Simulation summary

LaNbO4(010) (C2/c)/NaInSe2(01-12) (R-3m) interface by r²SCAN+rVV10 → ideal work of separation (W_sep) 0.31 J m⁻², shortest film–substrate distance 3.08 angstrom, interface dipole barrier 0.23 eV
AuCl6InK2 in P1, no. 1 by r²SCAN+rVV10 → DOS effective mass md* of the conduction band 0.65 mₑ, conduction band effective density of states Nc at 300 K 1.3e+19 cm^-3, gap to the next-higher conduction band 1.41 eV, mh* 5.6 mₑ, DOS effective mass m*_DOS (holes) 7.7 mₑ, effective density of states in the valence band at 300 K 5.4e+20 cm^-3
Br2CsFGe in Cm, no. 8 by r²SCAN with spin–orbit coupling → valence-band spin-splitting energy 6 meV, spin-splitting coefficient αVB 0.29 eV Å, conduction-band spin splitting Δc 16 meV, spin-splitting coefficient α for conduction electrons 0.49 eV Å
Ag3In2Ni in P2/m, no. 10 by r²SCAN+rVV10 → formation energy per atom 0.01 eV atom⁻¹
Ag2AlGaO4 in P-3m1, no. 164 by DFT (r2SCAN) → Frohlich constant for electrons 0.865, e⁻ polaron binding energy 57 meV, e⁻ polaron eff. mass 0.49 mₑ, ⟨ħω_LO⟩ 66 meV
Y2MnGa6 in Fm-3m by DFT (r2SCAN) → bulk modulus K 83 GPa
C9H6CoN6O2 in C2/m, no. 12 by r²SCAN+rVV10 → NN C–H separation 1.08 angstrom, closest N–N contact distance 1.15 angstrom, NN C–O separation 1.26 angstrom, NN C–N separation 1.31 angstrom, closest C–C contact distance 1.39 angstrom, NN Co–O separation 2.04 angstrom
ClFNa in I4/mmm, no. 139 by SCAN0 → calculated bandgap energy 4.61 eV
Ag4CsKRb2S4 in C2/m, no. 12 by GW (G0W0 from r²SCAN) → calculated bandgap energy 1.28 eV
Ba2Cu4GaGe3 in P-4m2, no. 115 by DFT (r2SCAN) → optical reflectivity R at 450 nm 32 %, optical reflectivity R at 550 nm 49 %, optical reflectivity R at 633 nm 59 %, optical reflectivity R at 650 nm 59 %
Ca2InSn in P4/mmm by DFT (r2SCAN) → average volume per atom 28.3 Å3/atom
Cu3P11 in Cm, no. 8 by DFT (r2SCAN) (remark: signs depend on the cell's orientation) → r53 0.29 pm/V, r13 0.25 pm/V, r31 0.14 pm/V, r51 0.01 pm/V
TiSi2(010) (Fddd)/InN(11-20) (P63mc) interface by r²SCAN+rVV10 → shortest film–substrate distance 1.72 angstrom, interface dipole barrier -0.07 eV
Mo3Ti in Immm, no. 71 by DFT (r2SCAN) → formation energy per atom -0.13 eV atom⁻¹
Al4Au3Ca2Cu in P-4m2, no. 115 by DFT (r2SCAN) → worst-axis resistivity scaling figure of merit ρ0 × λ 39.2 ×10⁻¹⁶ Ω m²
TmCrO4 in I4122 by r²SCAN+U → depth of the opposite-spin VBM below the overall VBM 2.07 eV, onset of opposite-spin states above the bottom of the conduction band 0.66 eV
C2Ti3Zr in R-3m, no. 166 by DFT (r2SCAN) → theoretical density 4.98 g/cm³, decomposition energy (negative if stable) 30 meV per atom, E_coh per atom 6.55 eV atom⁻¹, DOS at the Fermi level 0.34 per eV per atom
In5Pt2Ti4 in P2/m, no. 10 by DFT (r2SCAN) → number of electrons in occupied 3d states per Ti atom 2.9, DOS-weighted average of E − EF over occupied Ti 3d states -1.92 eV, number of electrons in occupied 5d states per Pt atom 8.9, DOS-weighted average of E − EF over occupied Pt 5d states -4.27 eV, number of electrons in occupied 5s states per In atom 1.1, DOS-weighted average of E − EF over occupied In 5s states -6.13 eV
As2CaHoNi2 in P63/mmc, no. 194, double counting: fixed, bands: r2scan, kelvin: 600 by r²SCAN+DMFT at 600 K with no U on the anions and a fixed double counting (remark: 4f levels left out) → minimum of the magnetic-ion character at the VBM and at the CBM (DMFT, 0 if gapless or if the gap is set by a wide band) 0.00 %
MnO8Sr3V2 in P21, no. 4 by r²SCAN+U → formation energy per atom -2.81 eV atom⁻¹
MnIn3Br5 in I4/mcm by r²SCAN+U+rVV10 → average volume per atom 30.5 Å3/atom
GaSSb3Se3Te2 in Cm, no. 8 by rVV10 → theoretical density 5.416 g/cm³, mean nearest-neighbour distance 2.700 angstrom, lattice parameter a 19.92 angstrom, unit-cell parameter b 4.154 angstrom, unit-cell parameter c 7.117 angstrom, angle β between the conventional lattice vectors a and c 93.09 degrees
Ag2AlLa3 in P-3m1, no. 164 by DFT (r2SCAN) → partial DOS of La 5d states at EF per eV and La atom 1.26, partial DOS of La 4f states at EF per eV and La atom 0.10, partial DOS of Ag 4d states at EF per eV and Ag atom 0.093, partial DOS of Al 3p states at EF per eV and Al atom 0.47
Ag2GeMgS4 in I-4, no. 82, hydrogen in an interstitial position, in the growth that favours it most by r²SCAN with HSE06 band edges → E_form (EF at midgap) 1.37 eV